r²SCAN run on Ca2NdRuO6 in Pc, (11-3) surface finished: surface energy = 1.3 J/m2
rVV10 run on ordered W0.75Mo0.25S2 in P-6m2, hexagonal (remark: without LO-TO splitting) finished: ω_max(Γ) = 444 cm-1
r²SCAN+rVV10 run on AlNd3Se6(131) surface in Cmc21, orthorhombic finished: surface energy = 0.7 J/m2
HSE run on SnZn2La5 in I4/mcm, tetragonal, In_Zn, 1 out of 8 finished: mean density of states in a window of roughly ±0.4 eV centred on E_F = 0.897 states/eV per atom
r²SCAN run on AlTiZr in Cmcm, orthorhombic (remark: The state that began with all its spins parallel has lost its moments, and lies 9.9 meV per spin above this order in r2SCAN, which is far less than parallel spins do in the model. So its spins don't follow the model, and none of these values can be relied on) finished: average titanium spin moment with its induced spin polarisation included = 0.47 μ_B
r²SCAN run on Ag3KS2 in Fd-3m, cubic finished: electron effective mass m* = 0.30 m0
r²SCAN+rVV10 run on GaHg2CuTe4 in I-42m, tetragonal finished: square root of the per-axis mean-square displacement (MSD) of Cu at 0 K = 0.054 Å, square root of the per-axis mean-square displacement (MSD) of Hg at 0 K = 0.046 Å, square root of the per-axis mean-square displacement (MSD) of Ga at 0 K = 0.047 Å, square root of the per-axis mean-square displacement (MSD) of Te at 0 K = 0.041 Å
r²SCAN+rVV10 run on Sb6O5F8 in P1 finished: elastic stiffness constant C45 = -1.4 GPa, elastic stiffness constant C46 = 2.4 GPa, elastic stiffness constant C56 = 2.0 GPa